DFT results

S2Se4TaTi2 in P3m1 was studied in rev-vdW-DF2, where its V/N equals 21.5 A^3/atom. The Nb–N complex (Nb_Zr–N_O) in baddeleyite (zirconia) was studied in PBE0, where its (3+/0) thermodynamic transition level above the valence band edge equals 1.92 eV, its (0/-) thermodynamic transition level above the valence band edge equals 4.62 eV and its (-/2-) thermodynamic transition level above the valence band edge equals 5.19 eV. MnCrSnO6 in P42nm was studied in r2SCAN+U, where its net magnetization equals 0.00 μ_B/atom. Al3As2CuS2 in P-4m2 (on the lattice of CuAl3As2Se2) was studied in DFT (LDA), where its calculated E_gap equals 0.82 eV. Within r2SCAN+U, CdF6MnTl2 in Fm-3m is found to have a Mn 3d PDOS per atom integrated over occupied states of 5.1, a normalized first moment of the occupied Mn 3d projected density of states about the VBM of -1.94 eV, a F 2p PDOS per atom integrated over occupied states of 5.7 and a normalized first moment of the occupied F 2p projected density of states about the VBM of -4.30 eV. Within DFT-r2SCAN, Na2ZnSi2O6 in Fdd2 (at 600 K) is found to have a κ_L along a in a single 100 nm grain of 1.7 W m-1 K-1, a lattice thermal conductivity along the b axis within a single 100 nm grain of 1.3 W m-1 K-1 and a grain-interior phonon thermal conductivity parallel to c at 100 nm grain size of 1.6 W m-1 K-1. InO2Sc3 in Pmmn was studied in DFT-r2SCAN, where its ρ equals 4.34 g/cm^3, its energy above the convex hull of competing phases equals 74 meV per atom, its E_coh equals 5.66 eV per atom and its electronic DOS g(E_F) equals 0.32 per eV per atom. Ag2CaIn in Fm-3m was studied in DFT-r2SCAN, where its lowest ω_opt(Γ) (< 0 if imaginary) equals 67.53 1/cm. Within DFT-r2SCAN, NdAg2In in Fm-3m is found to have an electron-phonon coupling parameter λ_ep of 0.45, a Σλ_ν/λ for the three lowest phonon branches (ν = 1–3) of 61 %, a critical temperature for superconductivity with the 4f electrons treated as nonmagnetic of 0.24 K, an anisotropic superconducting T_c neglecting 4f magnetic moments of 0.25 K, a McMillan T_c neglecting 4f magnetic moments of 0.30 K and a critical temperature T_c from the Allen–Dynes formula with the 4f electrons treated as nonmagnetic of 0.30 K. Within DFT-PBEsol, O6PbSc2Sn in R3 is found to have a lowest ω_opt(Γ) (< 0 if imaginary) of 81.68 1/cm, a mean high-frequency relative permittivity of 5.485, an orientationally averaged refractive index in the long-wavelength limit of 2.342 and a birefringence (n_e − n_o) of -0.059. Within SevenNet-0 (machine-learned potential), CaAs2O4 in I4/mmm is found to have a ΔE_f of -1.59 eV per atom. Within r2SCAN + spin-orbit coupling, n-type carriers in Ca3Ga3TaSi2O14 (CTGS) in P321 is found to have a maximum power factor per unit relaxation time (PF/τ) at 300 K of 5.6 ×10¹⁰ W/(m K² s), a maximum power factor per unit relaxation time (PF/τ) at 600 K of 13 ×10¹⁰ W/(m K² s) and a maximum power factor per unit relaxation time (PF/τ) at 900 K of 17 ×10¹⁰ W/(m K² s).